compound	space group	theory	computed onset above band gap [eV]	onset of direct absorption at 10 per μm [eV]	direct absorption at 589 nm [per μm]	efficiency of an ideal solar cell 0.5 μm thick by direct absorption [%]
monoclinic PaY2Tl2Se6	No. 12	r2SCAN+rVV10 shifted to the HSE06 gap	0.06	4.27	0.00	12.9
monoclinic In2S3	No. 12	r2SCAN shifted to the HSE06 gap	0.20	2.86	1.7	20.2